Computed values

[r²SCAN+rVV10] Ta₂B(001) grown on CrN(100) (remark: this method failed a lab check: work of separation): work of separation = 4.27 J/m²
[r²SCAN+rVV10] VFeSb(110) grown on rhombohedral BaTiO₃(11-20): work of separation = 2.01 J/m², shortest distance across = 1.81 Å, interface dipole = 0.94 eV
[r²SCAN+rVV10] SrCaSi(100) grown on tetragonal HfO₂(100): work of separation = 1.40 J/m², shortest distance across = 2.31 Å, interface dipole = -0.254 eV
[r²SCAN+rVV10] Sn(100) coating on rock salt-structured HfC(001): work of separation = 1.34 J/m², work of adhesion (at most twice the metal's surface energy) = 1.19 J/m², contact angle = 0 degrees, spacing = 2.52 Å